[PET-MAD-S 1.6 (machine-learned potential)] Sc2Ti2Ge2N (I4/mmm): elastic stiffness constant C44 = 49.76 GPa, ν (Hill average) = 0.286, longitudinal wave velocity of the polycrystalline aggregate = 6.137 km/s, polycrystalline transverse sound velocity = 3.359 km/s, θ_D from the mean sound velocity = 438.3 K
[r2SCAN+rVV10] Sr3GaP3 (Cmce) (remark: without LO-TO splitting): highest Γ-point phonon frequency = 331 cm^-1
[r2SCAN + SOC] Rb2TlGa3F12 (R-3m): spin splitting of the valence band = 0.00 meV, valence-band spin-splitting strength α_v = 0.00 eV Å, conduction-band spin splitting = 0.00 meV, spin-splitting coefficient α for conduction electrons = 0.00 eV Å
[r2SCAN meta-GGA] Y2NbIr4Si3 (P-4m2): Fermi-level density of states g(E_F) in the presence of SOC = 0.52 per eV per atom, SOC-corrected cohesive energy = 6.46 eV atom⁻¹
[B3PW91] 6H-silicon carbide, +0.75% shear deformation between [1-100] and [11-20]: calculated minimum direct energy gap = 4.592 eV, 50th-percentile optical transition energy = 9.136 eV; vs observed: unstrained SiC (3C, F-43m): smallest direct gap 5.8 eV (X5v-X1c critical point transition, assigned with band calculation, reflectivity)
[r2SCAN meta-GGA] Zn2(SO3)(SO4) (P-1): elastic stiffness constant C11 = 73.4 GPa, elastic stiffness constant C12 = 64.9 GPa, elastic stiffness constant C13 = 49.9 GPa, elastic stiffness constant C22 = 108 GPa, elastic stiffness constant C23 = 59.0 GPa, elastic stiffness constant C33 = 146 GPa
[DFT (PBEsol)] In3Bi3Se8 (R-3m): mean density of states in a window of roughly ±0.4 eV centred on E_F = 0.239 states/eV per atom
[r2SCAN+rVV10] I4/mcm Hf2Si(101) on Fd-3m La2Hf2O7(110): minimum interfacial distance = 1.94 Å, interface dipole Δ = 1.11 eV
[HSE06 hybrid DFT] Cs3InAs2 (Ibam): calculated minimum direct band gap = 1.20 eV, calculated E_g (with SOC) = 1.17 eV
[r2SCAN meta-GGA] CaAu4InGa2 (R-3m): Fermi-level density of states g(E_F) in the presence of SOC = 0.37 per eV per atom
[r2SCAN+rVV10] LaYBiAs (R3m): free-carrier plasma frequency = 1.69 eV, RMS Fermi velocity = 5.35 ×10⁵ m/s, electrical resistivity times electron MFP = 93.8 ×10⁻¹⁶ Ω m², ħω_p,min = 1.61 eV, maximum Drude plasma frequency = 1.72 eV, ρ_0λ along the best axis = 91.0 ×10⁻¹⁶ Ω m²
[r2SCAN meta-GGA] Al6PAs2Sb3 (P3m1), -1.5% (0001) biaxial strain: strain perpendicular to the (0001) plane = 0.667 %
[r2SCAN meta-GGA] ordered In0.4Ga0.4Al0.2As (I-4m2): hole eff. mass (directional harmonic avg.) = 0.118 m0
[r2SCAN+rVV10] BaSrSiS4 (P21/m), (010)-oriented surface, terminated by half a layer of S, with BaSrSiS2 beneath: Δz of surface S (positive away from the slab center) = -0.10 Å
[r2SCAN meta-GGA] Cs2Li2SiO4 (P-1): elastic stiffness constant C24 = -3.3 GPa, elastic stiffness constant C25 = -0.5 GPa, elastic stiffness constant C26 = -3.8 GPa, elastic stiffness constant C34 = 1.8 GPa, elastic stiffness constant C35 = 7.3 GPa, elastic stiffness constant C36 = -5.2 GPa
[r2SCAN with HSE06 band edges] YBi(PO4)2 (I-4m2), Pb_{Bi}: zero-phonon line for electron capture in charge state 0 = 4.76 eV, relaxation energy for electron capture in charge state 0 = 1.05 eV, average vibrational quantum for electron capture by a centre of charge 0 = 77 meV, lower limit on the Huang–Rhys factor for electron capture by a center of charge 0 = 13.6, emission maximum assuming radiative electron capture by a center of charge 0 = 3.71 eV
[r2SCAN with hybrid band edges] amorphous Ti0.6Al0.4O1.8 on monolayer MoS2 (remark: a learned potential made the glass; this method failed its lab check): conduction band offset ΔE_c (positive if lower in MoS2) = 0.74 eV, valence band offset ΔE_v (positive if lower in Ti0.6Al0.4O1.8) = 2.517 eV
[r2SCAN meta-GGA] TaO2F (Imma): cell volume per atom = 15.2 Å3/atom
[r2SCAN meta-GGA] NdMoO4Br (P-1): elastic stiffness constant C11 = 113 GPa, elastic stiffness constant C12 = 27.8 GPa, elastic stiffness constant C13 = 43.5 GPa, elastic stiffness constant C22 = 131 GPa, elastic stiffness constant C23 = 21.9 GPa, elastic stiffness constant C33 = 108 GPa
[r2SCAN meta-GGA] half-Heusler LuPtBi (remark: without LO-TO splitting): highest Γ-point phonon frequency = 126 cm^-1
[r2SCAN+rVV10 with HSE06 band edges] Bi4In2S9 (P-3c1), V_{Bi}, Wyckoff position 4d (1/3, 2/3, 0.02), most favorable growth conditions for the defect (remark: further charges may be stable): E_form at the VBM (q = +1) = 1.04 eV, E_form at the VBM (q = -1) = 1.64 eV, E_form at the VBM (q = -3) = 2.34 eV
[DFT (PBEsol)] Cs3Ag2Br (P4/mmm): softest optical mode frequency at q = 0 (negative if unstable) = 30.32 cm^-1
[r2SCAN+rVV10] bcc Nb (110)/tetragonal SnO2 (100): minimum interfacial distance = 1.98 Å, interface dipole Δ = -1.23 eV
[HSE06 hybrid DFT] HfV2F8 (C2/m): calculated minimum direct band gap = 3.84 eV, calculated E_g (with SOC) = 3.66 eV